Calculated properties

Formula; Space group; Case; Theory; Remark; Result
Ca3WN3; P63/m, hexagonal; -; r²SCAN; -; "main component Vzz of the EFG tensor at N 4.06 ×10²¹ V/m²; asymmetry parameter η of the N EFG tensor 0.73; modulus of the nitrogen nuclear quadrupole coupling e²Qq/h 2.01 MHz; highest ν_NQR(N) 1.87 MHz"
AgCNH2S2; I-42d; holes; r²SCAN + spin-orbit coupling; -; "peak τ-scaled power factor σS²/τ at 300 K 18 ×10¹⁰ W/(m K² s); peak τ-scaled power factor σS²/τ at 600 K 27 ×10¹⁰ W/(m K² s); peak τ-scaled power factor σS²/τ at 900 K 29 ×10¹⁰ W/(m K² s)"
AuGaSb; P-1, triclinic; -; r²SCAN; -; "PDOS(EF) of gold 5d orbitals per eV per atom of Au 0.080; PDOS(EF) of gallium 4s orbitals per eV per atom of Ga 0.097; PDOS(EF) of gallium 4p orbitals per eV per atom of Ga 0.25; PDOS(EF) of antimony 5s orbitals per eV per atom of Sb 0.040; PDOS(EF) of antimony 5p orbitals per eV per atom of Sb 0.37"
CaMnF5; C2/c, monoclinic; -; r²SCAN+U and HSE06; -; "ν of the strongest IR band 602 1/cm; intensity of the strongest IR band 691 km/mol; sum of IR intensities 2275 km/mol; highest polar longitudinal optical phonon frequency 732 1/cm"
Ti2Ge; P63/mmc, hexagonal; -; HSE06; -; minimum optical phonon frequency ω_min at the Γ point (imaginary modes negative) 149.5 1/cm
KNaMoO2F4; P4/nmm, tetragonal; electrons; r²SCAN + spin-orbit coupling; The electrons are so heavy that they may hop rather than move in bands, which the calculation assumes; "peak τ-scaled power factor σS²/τ at 300 K 7.0 ×10¹⁰ W/(m K² s); peak τ-scaled power factor σS²/τ at 600 K 5.4 ×10¹⁰ W/(m K² s); peak τ-scaled power factor σS²/τ at 900 K 4.0 ×10¹⁰ W/(m K² s)"
Y2Ge2O7 (yttrium pyrogermanate); P41212, tetragonal; -; r²SCAN; -; net magnetic moment μ 0.00 Bohr magnetons per atom
LuBiO3; R3c, rhombohedral; -; HSE06; -; calculated Eg^dir 4.38 eV
Bi4SnSe7; P-3m1; -; r²SCAN+rVV10; -; "C11 85.9 GPa; C12 24.6 GPa; C13 21.5 GPa; C33 39.3 GPa; C44 21.4 GPa; C14 10.8 GPa"
La7Co2Ag2; Imm2, orthorhombic; -; r²SCAN; -; "plasma frequency 1.96 eV; root-mean-square Fermi velocity 2.09 ×10⁵ m/s; ρ·λ 28.9 ×10⁻¹⁶ Ω m²; minimum plasma frequency 1.44 eV; largest principal value of ωp 2.58 eV; ρλ along the most favorable axis 18.3 ×10⁻¹⁶ Ω m²"
Ti6Ru7Al; R-3, rhombohedral; -; r²SCAN; -; average vacancy-set energy 3.20 eV
Ba2CuN2; I4/mmm, tetragonal; using the Ca2CuN2 cell parameters; rev-vdW-DF2; -; mean density of states in a window of roughly ±0.2 eV centred on EF 0.334 states/eV per atom